Calculated properties

Calculations on Dy2SiTe (space group P63/mmc, #194) with r²SCAN yield a cell volume of 220.1 Å³, a number of atoms in the cell of 8 and a volume per atom of 27.51 Å³.

Calculations on Al2InSc2N5 (space group R3m, #160) with HSE06 yield a cell volume (hexagonal axes) of 309.3 Å³ and a number of formula units Z of 3.

With PBE, we obtain for AlInSc2O6 (space group R3, #146) a cell volume (hexagonal axes) of 683.6 Å³, a number of formula units Z of 6 and a volume per atom of 11.39 Å³.

With MACE-MPA-0+D3(BJ) (machine-learned potential), we obtain for MgBaO2 (space group P3121, #152) a cell volume of 205.7 Å³ and a number of formula units Z of 3.

With PBEsol, we obtain for CuSr2O2Cl (space group R-3m, #166) a cell volume (hexagonal axes, 18 atoms) of 375.8 Å³ and a volume per atom of 20.88 Å³.

With r²SCAN, we obtain for Sc2MgO4 (space group R3m, #160) a cell volume (hexagonal axes) of 497.7 Å³, a number of formula units Z of 6 and a volume per atom of 11.85 Å³.

Calculations on LaCsTe2 (space group R-3m, #166) with PBE yield a cell volume (hexagonal axes) of 529.8 Å³ and a number of formula units Z of 3.

Calculations on Ag2BrCl (space group P4/mmm, #123) with PBE yield a cell volume of 94.03 Å³, a number of formula units Z of 1 and a volume per atom of 23.51 Å³.

Calculations on SnGaPdSc3 (space group I4/mmm, #139) with SevenNet-l3i5 (machine-learned potential) yield a cell volume (Z = 4) of 483.9 Å³.

Calculations on Mn2VMg2O8 (space group Pmn21, #31) with PBE+U yield a cell volume of 279.0 Å³ and a number of atoms in the cell of 26.

Calculations on Pb2AsNbO6 (space group Pmm2) with SevenNet-0 (machine-learned potential) (remark: doubtful: it relaxed to a cell whose proportions differ from the given one's by over 8%) yield a cell volume (Z = 1) of 162.5 Å³.

With LDA, we obtain for hexagonal close-packed Ti a cell volume (2 atoms) of 32.40 Å³ and a volume per atom of 16.20 Å³.